First-principles data

BaLaAgS3 (Pnma) by r2SCAN+rVV10 shifted to the HSE06 gap => refractive index along the a axis at 589 nm 2.54, refractive index along the b axis at 589 nm 2.59, real part of the refractive index for E ∥ c at 589 nm 2.51